DFT results

When wurtzite boron nitride is calculated with MACE-MPA-0+D3(BJ) (machine-learned potential), the min. optical phonon freq. at Γ (imag. as negative) is 486.7 cm⁻¹.
We ran SevenNet-0 (machine-learned potential) on LaNbS4 [I41/a] and found that its min. optical phonon freq. at Γ (imag. as negative) is 53.86 cm⁻¹.
When K2PbSnBi2 [P3m1] is calculated with PBEsol, the min. optical phonon freq. at Γ (imag. as negative) is 25.44 cm⁻¹.
When RbMgN3O6 [R3] is calculated with r2SCAN+D3(BJ)-ATM, the min. optical phonon freq. at Γ (imag. as negative) is 84.87 cm⁻¹, the mean electronic dielectric constant ε∞ is 2.673, the n_avg (long-wavelength limit, mean over directions) is 1.635 and the linear birefringence (e-ray index minus o-ray index) is -0.023.
When LiYS2 [I-42d] is calculated with PBEsol, the min. optical phonon freq. at Γ (imag. as negative) is 76.77 cm⁻¹, the mean electronic dielectric constant ε∞ is 4.460, the n_avg (long-wavelength limit, mean over directions) is 2.112 and the linear birefringence (e-ray index minus o-ray index) is 0.051.
We ran PBEsol on Mg4Sn3GeN8 [P1] and found that its min. optical phonon freq. at Γ (imag. as negative) is 114.9 cm⁻¹, its mean electronic dielectric constant ε∞ is 5.871 and its n_avg (long-wavelength limit, mean over directions) is 2.423.
When S [Cmme] is calculated with HSE06+D3, the min. optical phonon freq. at Γ (imag. as negative) is -32.17 cm⁻¹.
When RbAlPH [P63mc] (+1.5% biaxial strain in the (0001) plane) is calculated with HSE06, the min. optical phonon freq. at Γ (imag. as negative) is 60.87 cm⁻¹.